Calculated properties

Task: estimate the MACE-MPA-0 (machine-learned potential) result for cubic Laves phase SrRh2.
Answer: mean atomic volume 19.6 Å³/atom